We ran r2SCAN on NiZn and found that its relative volume change upon formation from the pure elements is -7.31 %, its energy of formation ΔE_f is -48.96 kJ/mol, its decomposition energy (compound minus competing phases) is -29.92 kJ/mol, its Young's modulus (Y) is 187.400 GPa, its bulk elastic modulus is 169.9 GPa and its modulus of elasticity in shear is 71.2 GPa.